r²SCAN+rVV10 shifted to the HSE06 gap gives C4H14Cl4CuN2 (space group P21/c) a lowest photon energy with direct absorption coefficient α_dir ≥ 1 μm⁻¹ of 3.33 eV, a calculated absorption edge offset above E_g of 0.40 eV, a lowest photon energy with direct absorption coefficient α_dir ≥ 10 μm⁻¹ of 3.33 eV, an absorption coefficient at 589 nm from direct transitions of 0.00 per μm and a theoretical maximum power conversion efficiency of a 0.5 μm thick solar cell from direct absorption of 1.8 %.
r²SCAN shifted to the HSE06 gap gives CaAg2CuF6 (space group P21/c) a lowest photon energy with direct absorption coefficient α_dir ≥ 1 μm⁻¹ of 4.13 eV, a calculated absorption edge offset above E_g of 0.16 eV, a lowest photon energy with direct absorption coefficient α_dir ≥ 10 μm⁻¹ of 7.37 eV, an absorption coefficient at 589 nm from direct transitions of 0.00 per μm and a theoretical maximum power conversion efficiency of a 0.5 μm thick solar cell from direct absorption of 0.0 %.
r²SCAN shifted to the HSE06 gap gives CsSmW2O8 (cesium samarium tungsten oxide) (space group P-3m1) (remark: 4f levels left out) a lowest photon energy with direct absorption coefficient α_dir ≥ 1 μm⁻¹ of 6.25 eV, a calculated absorption edge offset above E_g of 0.10 eV, a lowest photon energy with direct absorption coefficient α_dir ≥ 10 μm⁻¹ of 6.47 eV, an absorption coefficient at 589 nm from direct transitions of 0.00 per μm and a theoretical maximum power conversion efficiency of a 0.5 μm thick solar cell from direct absorption of 0.0 %.
r²SCAN+U shifted to the HSE06 gap predicts that Sc2CrF8 (space group C2/m) has a lowest photon energy with direct absorption coefficient α_dir ≥ 1 μm⁻¹ of 4.21 eV, a calculated absorption edge offset above E_g of 0.45 eV, a lowest photon energy with direct absorption coefficient α_dir ≥ 10 μm⁻¹ of 5.47 eV, an absorption coefficient at 589 nm from direct transitions of 0.00 per μm and a theoretical maximum power conversion efficiency of a 0.5 μm thick solar cell from direct absorption of 0.0 %.
r²SCAN shifted to the HSE06 gap predicts that Pb3Si2B6O16 (space group P-1) has a lowest photon energy with direct absorption coefficient α_dir ≥ 1 μm⁻¹ of 5.33 eV, a calculated absorption edge offset above E_g of 0.03 eV, a lowest photon energy with direct absorption coefficient α_dir ≥ 10 μm⁻¹ of 5.84 eV, an absorption coefficient at 589 nm from direct transitions of 0.00 per μm and a theoretical maximum power conversion efficiency of a 0.5 μm thick solar cell from direct absorption of 0.0 %.
r²SCAN+U shifted to the HSE06 gap predicts that Mg3Cr4(PO4)6 (space group P-1) has a lowest photon energy with direct absorption coefficient α_dir ≥ 1 μm⁻¹ of 4.67 eV, a calculated absorption edge offset above E_g of 0.30 eV, a lowest photon energy with direct absorption coefficient α_dir ≥ 10 μm⁻¹ of 5.53 eV, an absorption coefficient at 589 nm from direct transitions of 0.00 per μm and a theoretical maximum power conversion efficiency of a 0.5 μm thick solar cell from direct absorption of 0.0 %.
r²SCAN shifted to the HSE06 gap gives LiCeF5 (lithium cerium fluoride) (space group I41/a) a lowest photon energy with direct absorption coefficient α_dir ≥ 1 μm⁻¹ of 4.52 eV, a calculated absorption edge offset above E_g of 0.01 eV, a lowest photon energy with direct absorption coefficient α_dir ≥ 10 μm⁻¹ of 4.58 eV, an absorption coefficient at 589 nm from direct transitions of 0.00 per μm and a theoretical maximum power conversion efficiency of a 0.5 μm thick solar cell from direct absorption of 0.0 %.
r²SCAN+rVV10 shifted to the HSE06 gap gives C15H24N2O4 (space group P1) a lowest photon energy with direct absorption coefficient α_dir ≥ 1 μm⁻¹ of 5.27 eV, a calculated absorption edge offset above E_g of 0.14 eV, a lowest photon energy with direct absorption coefficient α_dir ≥ 10 μm⁻¹ of 5.52 eV, an absorption coefficient at 589 nm from direct transitions of 0.00 per μm and a theoretical maximum power conversion efficiency of a 0.5 μm thick solar cell from direct absorption of 0.0 %.